First-principles data

Compound	Symmetry	Method	Optical reflectivity at a wavelength of 589 nm [%]	Index of refraction at 589 nm	Imaginary part of the refractive index at 589 nm	Index of refraction at 193 nm	Imaginary part of the refractive index at 193 nm
SnZrS2Te2	P-3m1, trigonal	rev-vdW-DF2	43.99	3.813	2.016	1.121	2.299
NiHfGe	P-6m2, hexagonal	r2SCAN meta-GGA	45.95	2.972	2.494	1.868	2.237